Calculations on V5Sr6C5F12 [P-4m2, no. 115] with DFT-r2SCAN yield a ρ of 4.52 g/cm^3, an E_hull (compound itself excluded from the hull) of 94 meV per atom, a cohesive energy Ec of 5.80 eV atom⁻¹ and a density of states at the Fermi level of 0.18 per eV per atom.

Calculations on PuHCl [R-3m] with r²SCAN+rVV10 yield a minimum plutonium–hydrogen bond distance d_min of 2.27 Å and a minimum plutonium–chlorine bond distance d_min of 2.83 Å.

Calculations on amorphous Hf55Y40Ba5 oxide with DFT-r2SCAN (remark: a learned potential made the glass) yield a static dielectric constant of 17.803.

Calculations on interstitial Cu in diamond cubic Si [Fd-3m] with DFT-HSE06 yield a spin magnetic moment in the +1 charge state of 0 μ_B and a spin magnetic moment in the 0 charge state of 1 μ_B.